Calculated properties

According to DFT (LDA), scandium oxide (Sc2O3) (R-3, no. 148) has a volume of the conventional unit cell (hexagonal axes) of 353.7 Å³, a number of atoms in the cell of 30 and a volume per atom of 11.79 Å³.

At the DFT-r2SCAN level, SrMg3Pd (P21/m, no. 11) shows a volume of the conventional unit cell (Z = 2) of 248.9 Å³.

According to PET-MAD-S 1.6 (machine-learned potential), Lu4Pd3PtSi4 (C2, no. 5) has a volume of the conventional unit cell of 454.7 Å³, a number of atoms in the cell of 24 and a volume per atom of 18.95 Å³.

According to DFT-r2SCAN, HfZr3S6 (C2/m, no. 12) has a volume of the conventional unit cell of 405.8 Å³, a number of formula units Z of 2 and a volume per atom of 20.29 Å³.

According to DFT-HSE06, Al2(BO3)F3 (R32, no. 155) has a volume of the conventional unit cell (hexagonal axes, 27 atoms) of 256.8 Å³.

According to MACE-MPA-0 (machine-learned potential), Zr2Ni4GaSb (P-3m1) has a volume of the conventional unit cell of 123.0 Å³ and a number of formula units Z of 1.

At the r²SCAN+rVV10 level, NpGeBr6 (C2/m) shows a volume of the conventional unit cell (16 atoms) of 520.6 Å³ and a volume per atom of 32.54 Å³.

At the DFT-PBEsol level, V7Al (Cmmm, no. 65) shows a volume of the conventional unit cell of 210.6 Å³ and a number of formula units Z of 2.

According to DFT-HSE06, Ca3PtV12O32 (P1, no. 1) has a volume of the conventional unit cell of 631.7 Å³, a number of formula units Z of 1 and a volume per atom of 13.16 Å³.

According to r²SCAN+rVV10, LaAuO (P4/nmm, no. 129) has a volume of the conventional unit cell (Z = 2) of 121.8 Å³ and a volume per atom of 20.30 Å³.

At the DFT-r2SCAN level, HfZrTi2Si8 (Amm2, no. 38) shows a volume of the conventional unit cell of 368.0 Å³ and a number of formula units Z of 2.

At the DFT-PBEsol level, Cs2TlInCl4 (P2/m, no. 10) shows a volume of the conventional unit cell (8 atoms) of 286.9 Å³.

At the DFT-r2SCAN level, CsLiHgSe2 (I-4m2, no. 119) shows a volume of the conventional unit cell of 288.2 Å³, a number of formula units Z of 2 and a volume per atom of 28.82 Å³.

At the DFT-PBEsol level, HfRuN2 (P3m1, no. 156) shows a volume of the conventional unit cell of 45.15 Å³ and a number of atoms in the cell of 4.

According to DFT-PBEsol, Pd5Cu2Sb (I4/mmm, no. 139) has a volume of the conventional unit cell of 229.8 Å³ and a number of atoms in the cell of 16.

At the r²SCAN+U level, Mn2InGaO6 (R3, no. 146) shows a volume of the conventional unit cell (hexagonal axes, 30 atoms) of 321.9 Å³.